Simulation summary

Ni2SiTe4 (space group P21/m, no. 11)
functional: r2SCAN+rVV10
net moment: 0.0 μB/atom

Mg5Zn2Al (space group P63/mmc, no. 194)
functional: r2SCAN meta-GGA
absorption of a small sphere in water (400 to 700 nm): 6.5 μm²/μm³
absorption of a small sphere in water (700 to 1350 nm): 3.5 μm²/μm³

BaLaCuO2(BO3) (space group P4bm, no. 100)
functional: r2SCAN meta-GGA
percent change of axes for 1 percent of volume (a): 0.24
percent change of axes for 1 percent of volume (c): 0.52

β-Al1.25Ga0.75O3/β-AlIn0.25Ga0.75O3 on β-Ga2O3(010)
functional: a dielectric-dependent hybrid + spin-orbit coupling
electron barrier from the first layer into the second: -0.655 eV
theoretical first layer's gap: 6.367 eV
theoretical second layer's gap: 5.733 eV

Tl2BeF4 (space group Pnma)
functional: r2SCAN meta-GGA
shear modulus: 9.2 GPa
Young's modulus: 25.3 GPa
Poisson ratio: 0.37
density: 7.16 g/cm³
hydrostatic bulk modulus: 30.8 GPa
universal anisotropy index: 0.88

Ce3Rh2Ga2 (space group Pbcm, no. 57)
functional: r2SCAN meta-GGA
energy of formation: -0.8 eV/atom

RuRhGa2(100) surface (space group Fm-3m, no. 225), terminated by a half layer of Ga over RuRh
functional: r2SCAN meta-GGA
outer atoms move out from slab middle (Ga): -0.23 Å

CaCuTi(PO4)3 (space group R3c, no. 161)
functional: r2SCAN meta-GGA
field gradient Vzz (Ca): -5.47 ×10²¹ V/m²
field gradient's asymmetry (Ca): 0.00
quadrupole coupling size (Ca): 5.39 MHz
highest NQR line (Ca): 1.16 MHz
field gradient Vzz (Cu): 0.95 ×10²¹ V/m²
field gradient's asymmetry (Cu): 0.00

L12 PtNi3 (space group Pm-3m, no. 221)
functional: PBEsol+DMFT
largest lasting moment of a d shell in the paramagnet: 0.309 μB
largest instantaneous moment of a d shell: 1.053 μB
mass enhancement of the quasiparticles: 1.952

Bi10Mo3O24 (space group C2)
functional: r2SCAN meta-GGA
largest Pockels coefficient: 1.99 pm/V
largest n3r: 23.1 pm/V
largest n3r over the permittivity along the field: 0.84 pm/V

amorphous Zr0.78Si0.22
functional: r2SCAN meta-GGA
remark: a learned potential made the glass; this method failed its lab check
total thermal conductivity (600 K): 8.93 W/(m K)

LaZnGe (space group P63/mmc)
functional: r2SCAN meta-GGA
energy of formation: -0.8 eV/atom

La2AsTe (space group P4/mmm, no. 123)
functional: r2SCAN+rVV10
net moment: 0.0 μB/atom

SrSnF6 (space group R-3, no. 148)
functional: HSE06 hybrid DFT
lowest optical phonon at the zone centre (negative if imaginary): 22.29 cm⁻¹

Cu3AgGe2S4Te2 (space group P1, no. 1)
functional: SG4
volume: 21 Å³/atom

Sc4CuAgGa2 (space group R-3m, no. 166)
functional: r2SCAN meta-GGA
interband ε2 (0.5 eV): 71
interband ε2 (0.75 eV): 31
interband ε2 (1 eV): 15
interband ε2 (1.25 eV): 16
interband ε2 (1.5 eV): 18
interband ε2 (2 eV): 15

rooseveltite (BiAsO4), O-site F, lattice site 4e (0.16, 0.5, 0.24), growth environment where the defect forms most readily
functional: r2SCAN with HSE06 band edges
formation energy with Fermi level in mid gap: 0.60 eV

Heusler Pd2HfIn(211) surface
functional: r2SCAN meta-GGA
surface energy: 1.6 J/m2

Tl4SbAsBi2 (space group I-4)
functional: r2SCAN meta-GGA
remark: without LO-TO splitting
top optical phonon: 165 cm-1

Nb4AuB2S (space group P-6m2, no. 187)
functional: r2SCAN meta-GGA
electrons per atom (filled shells, S 3p): 4.4
band centre from the Fermi level (filled shells, S 3p): -5.76 eV

Ta4V2MnFe (space group P4/mmm, no. 123)
functional: GGA-PBEsol
net moment: 0.0 μB/atom

ScMo2O6 (space group P42/mnm, no. 136), neutral O vacancy defect
functional: r2SCAN meta-GGA
change of the net moment by a vacancy: 2 μB

Sc8SbTe3 (space group Pm, no. 6)
functional: r2SCAN meta-GGA
net spin moment (with spin-orbit coupling): 1.02 μB per formula unit

Sr2HoBiO6 (space group P21/c, no. 14)
functional: HSE06 hybrid DFT
remark: 4f levels left out
theoretical band gap: 3.8 eV

Ca2GaIrO6 (space group P21/c, no. 14)
functional: HSE06 hybrid DFT
theoretical least direct gap: 1.48 eV

Sc2InS4 (space group Fd-3m, no. 227)
functional: r2SCAN meta-GGA
field gradient Vzz (Sc): -1.10 ×10²¹ V/m²
field gradient's asymmetry (Sc): 0.00
quadrupole coupling size (Sc): 5.85 MHz
highest NQR line (Sc): 1.25 MHz
field gradient Vzz (In): 0.00 ×10²¹ V/m²
field gradient Vzz (S): 7.33 ×10²¹ V/m²

Co6AgCu (space group C2/m), Ir substituting for Co (next to 2 Ag, 8 Co and 2 Cu), 1 in 24
functional: GGA-PBEsol
lattice constant a: 8.005 Å
lattice constant b: 3.564 Å
lattice constant c: 7.192 Å
mean distance from the doped site to its 12 nearest neighbours: 2.572 Å
change in volume per atom: 1.228 %

Cs2In3 (space group I4/mmm, no. 139)
functional: HSE06 hybrid DFT
theoretical band gap: 0.2 eV

AgAuH2F8 (space group C2/m, no. 12)
functional: r2SCAN+rVV10 shifted to the HSE06 gap
refractive index at 589 nm (perpendicular to the bc plane): 1.88
refractive index at 589 nm (along b): 1.91
refractive index at 589 nm (along c): 5.26

rutile-type ZrO2 (space group P42/mnm, no. 136)
functional: GGA-PBEsol
lowest optical phonon at the zone centre (negative if imaginary): 114.5 cm⁻¹
mean lattice thermal conductivity at 300 K: 16.95 W/(m K)
lattice thermal conductivity across the c axis at 300 K: 14.91 W/(m K)
lattice thermal conductivity along the c axis at 300 K: 21.02 W/(m K)
mean lattice thermal conductivity at 300 K with a single isotope of each element: 17.17 W/(m K)
observed: ZrO2 (cubic, Fm-3m): thermal conductivity 2.09 W/(m K) (ceramic, approximate); ZrO2 (fluorite, Fm-3m): thermal conductivity 2.1 W/(m K); ZrO2 (phase not stated): thermal conductivity 2.1 W/(m K) (ceramic, 298 K)

MgCdTeSe (space group R3m, no. 160)
functional: HSE06+D3
energy of formation: -0.9 eV/atom

BaAu5Ge2 (space group Immm, no. 71)
functional: r2SCAN meta-GGA
states at Fermi level with spin-orbit coupling: 0.30 per eV per atom